Formula	Space group	Functional	Result
AlHg2Mg2	I4mm	DFT (r2SCAN)	conventional cell volume 201.3 Å³; number of formula units Z 2; volume per atom 20.13 Å³
RuRh2Co2Al5	P2/m	DFT (r2SCAN)	unit cell volume (10 atoms) 124.7 Å³
NbCoGe	Pnma	DFT (r2SCAN)	unit cell volume 167.0 Å³; number of atoms in the cell 12
YKCs2Cl6	Fm-3m	DFT-PBEsol	cell volume V 1363 Å³; number of atoms in the cell 40
Lu2GeI2	R-3m	r²SCAN+D4	unit cell volume (hexagonal axes, Z = 3) 467.7 Å³; volume per atom 31.18 Å³
cubic TiS2	Fd-3m	DFT-PBEsol	cell volume 888.1 Å³; number of atoms in the cell 48
MgGeN2 (magnesium germanium nitride)	R-3m	PET-MAD-S 1.6+D3(BJ) (machine-learned potential)	volume of the unit cell (hexagonal axes) 110.8 Å³; number of atoms in the cell 12
ZnCdGeO4	Imma	DFT-PBEsol	cell volume V (28 atoms) 323.7 Å³; volume per atom 11.56 Å³
η-Sn4Au	Ccce	DFT-PBE	unit cell volume 523.5 Å³; number of formula units Z 4
CuLaCa2	Pnma	DFT-PBE	cell volume V (Z = 4) 515.4 Å³
AlCo8NbTa2	C2/m	MACE-MPA-0 (machine-learned potential)	unit-cell volume 297.9 Å³; number of formula units Z 2
β-GaS	P63/mmc	MS2	unit-cell volume 185.6 Å³; number of atoms in the cell 8; volume per atom 23.20 Å³
In2ScYN4	P-42m	hybrid DFT (HSE06)	volume of the unit cell (8 atoms) 126.7 Å³
In4Ga2P3As3	Cm	PET-OMAD-S (machine-learned potential)	volume of the unit cell 597.8 Å³; number of atoms in the cell 24
KSbF6 (potassium hexafluoroantimonate)	Cmcm	DFT-PBE	unit-cell volume (32 atoms) 878.1 Å³; volume per atom 27.44 Å³
MoPtSe2Te2	P3m1	r²SCAN+D3(BJ)	cell volume 139.6 Å³; number of formula units Z 1; volume per atom 23.27 Å³